Computed values

When VGeSb (P4/nmm, tetragonal) is calculated with PBEsol+DMFT, the electronic heat capacity coefficient γ is 3.423 mJ/(mol K²).
We ran r2SCAN on IrO2 (Pa-3, cubic) and found that its lowest optical phonon at the zone centre (negative if imaginary) is 184.5 cm⁻¹, its mean linear thermal expansion coefficient at 300 K is 3.912 10⁻⁶/K, its mean Grüneisen parameter at 300 K is 1.269, its heat capacity at constant pressure at 300 K is 53.64 J/(mol K) and its entropy at 298.15 K is 46.11 J/(mol K). Experimentally, IrO2 (P42/mnm) has a linear thermal expansion coefficient of 3.8 10⁻⁶/K (in the basal plane, 300 K) and a heat capacity of 57.3 J/(mol K) (298 K). Experimentally, IrO2 (tetragonal, P42/mnm) has a standard entropy of 51 J/(mol K) (298 K).
We ran PBEsol+DMFT on Rh8Co (I4/mmm, tetragonal) (under 2 GPa) and found that its electronic heat capacity coefficient γ is 40.635 mJ/(mol K²).
We ran r2SCAN on SrMgPdZn2 (Imm2, orthorhombic) and found that its energy above hull is 40 meV/atom, its cohesive energy is 2.50 eV/atom, its states at Fermi level is 0.44 per eV per atom, its unenhanced Sommerfeld coefficient is 5.15 mJ/(mol K²) and its density is 5.44 g/cm³.
We ran r2SCAN on Li2TaO3 (C2/m, monoclinic) and found that its isochoric heat capacity (50 K) is 13.2 J/(mol K), its isochoric heat capacity (100 K) is 41.4 J/(mol K), its isochoric heat capacity (200 K) is 90.0 J/(mol K), its isochoric heat capacity (298 K) is 115.2 J/(mol K), its isochoric heat capacity (600 K) is 139.2 J/(mol K) and its isochoric heat capacity (1000 K) is 145.8 J/(mol K).
We ran r2SCAN+rVV10 on ZnGa2Te4 (I-42m, tetragonal) and found that its vibrational entropy (50 K) is 48.3 J/(mol K), its vibrational entropy (100 K) is 119.7 J/(mol K), its vibrational entropy (200 K) is 221.9 J/(mol K), its vibrational entropy (298 K) is 287.7 J/(mol K), its vibrational entropy (600 K) is 407.4 J/(mol K) and its vibrational entropy (1000 K) is 495.6 J/(mol K).
When Ni4PdPt4 (I4/mmm) is calculated with r2SCAN, the energy above hull is 61 meV/atom, the cohesive energy is 5.11 eV/atom, the states at Fermi level is 1.20 per eV per atom, the unenhanced Sommerfeld coefficient is 25.47 mJ/(mol K²), the density is 15.45 g/cm³ and the formation energy with spin-orbit coupling is -0.050 eV/atom.
We ran PBEsol+DMFT at 600 K with J = 0.2 eV and a fixed double counting, paramagnetic on CrTi3S6 (R-3, rhombohedral) (j: 0.2, double counting: fixed, bands: pbesol, kelvin: 600) and found that its paramagnet's gap by DMFT is 0.0 eV, its mass enhancement by DMFT is 2.45, its electronic heat capacity coefficient γ by DMFT, per formula unit is 77.6 mJ/(mol K²), its paramagnet's largest lasting local moment along one axis by DMFT is 1.48 μB and its largest instantaneous local moment along one axis by DMFT is 2.05 μB. Experimentally, Cr0.3333TiS2 (alloy) has a Sommerfeld coefficient of 70 mJ/(mol K²).